crystal	space group	case	method	remark	result
tetradymite (Bi2Te2S)	-	neutral Bi vacancy (V_{Bi}), Bi-rich	r2SCAN+rVV10	ends as Te on Bi's site beside a vacancy of Te	E_f (unrelaxed) 3.05 eV
titanium indium nitride (Ti3InN)	Pm-3m	neutral Ti vacancy (V_{Ti}), Ti-rich	r2SCAN meta-GGA	-	E_f (unrelaxed) 1.64 eV; net magnetic moment change Δμ 2 Bohr magnetons
yttrium zinc phosphide (YZn3P3)	P63/mmc	neutral Zn vacancy (V_{Zn}), under Zn-rich growth conditions, lattice site 4f (1/3, 2/3, 0.63)	r2SCAN meta-GGA	-	E_f (unrelaxed) 1.79 eV; net magnetic moment change Δμ 0.0 Bohr magnetons
Ta2AlC MAX phase	P63/mmc	neutral C vacancy (V_{C}), C-rich	r2SCAN meta-GGA	-	E_f (unrelaxed) 2.16 eV; net magnetic moment change Δμ 0.0 Bohr magnetons
ordered Ba0.5Sr0.5TiO3	P4/mmm	neutral Sr vacancy (V_{Sr}), Sr-rich	r2SCAN meta-GGA	-	E_f (unrelaxed) 10.56 eV; net magnetic moment change Δμ 0.0 Bohr magnetons
wolframite InTaO4	-	neutral Ta vacancy (V_{Ta}), Ta-rich	r2SCAN meta-GGA	-	E_f (unrelaxed) 19.53 eV; net magnetic moment change Δμ 1 Bohr magnetons
orthorhombic Ag2SO4	Fddd	neutral S vacancy, S-rich	r2SCAN meta-GGA	-	E_f (unrelaxed) 13.02 eV; net magnetic moment change Δμ 2 Bohr magnetons
Ca2B2O5	P21/c	neutral B vacancy (V_{B}), 4e site (0.34, 0.54, 0.34), under B-rich conditions	r2SCAN meta-GGA	-	E_f (unrelaxed) 11.02 eV; net magnetic moment change Δμ 1 Bohr magnetons